Computed values

Q: What does r²SCAN+rVV10 give for C10H12CdN4O4 (P-1, no. 2)?
A: The effective mass of electrons (14° from the normal to the a–c plane) is 2.7 m₀, the electron mass 6° off the a-axis is 3.5 m₀ and the me* at 3° from the ab-plane normal is 20 m₀.

Q: What does r²SCAN+rVV10 give for Ag2SnSe2S (Cmc21, no. 36)?
A: The conduction-band effective mass along c is 0.063 m₀, the effective electron mass in the b direction is 0.084 m₀ and the electron m* (∥ a) is 0.12 m₀.

Q: What does r²SCAN give for blödite-type Na2Cd(SO4)2·4H2O?
A: The conduction-band effective mass at 11° from the c axis is 0.56 m₀, the effective electron mass in the b direction is 0.58 m₀ and the conduction-band effective mass 11° off the bc-plane normal is 0.61 m₀.

Task: estimate the r²SCAN+U result for CaCoCmO4 (I4mm, no. 107).
Answer: electron mass m* in the basal (ab) plane 0.50 m₀

Task: estimate the r²SCAN+rVV10 result for Cs2RbI3 (P-3m1, no. 164).
Answer: electron mass m* in the basal (ab) plane 0.36 m₀ and conduction-band effective mass along c 0.35 m₀

Q: What does r²SCAN+rVV10 give for BiSbSeBr (R-3m, no. 166)?
A: The electron mass m* in the basal (ab) plane is 0.20 m₀ and the conduction-band effective mass along c is 0.68 m₀.

Task: estimate the r²SCAN+U result for Sr2Mn(CO3)F5 (P21/c).
Answer: conduction-band effective mass 16° off the bc-plane normal 16 m₀, conduction-band effective mass at 16° from the c axis 18 m₀ and effective electron mass in the b direction 30 m₀

Q: What does r²SCAN+U give for Ra3Fe2CmO9 (P-3m1, no. 164)?
A: The electron mass m* in the basal (ab) plane is 0.51 m₀.